When RuZr2Si2 (space group Immm) is calculated with BEEF-vdW, the unit cell volume (10 atoms) is 168.5 Å³.
When NiFeCeSi (space group Cmcm) is calculated with PBE, the unit cell volume is 261.1 Å³ and the number of formula units Z is 4.
When Pt2TiSe4Te2 (space group Cm) is calculated with BEEF-vdW, the unit cell volume is 457.7 Å³ and the number of formula units Z is 2.
We ran SevenNet-0 (machine-learned potential) on Sn2Ge3Si3 (space group Amm2) and found that its unit cell volume is 398.7 Å³, its number of formula units Z is 2 and its volume per atom is 24.92 Å³.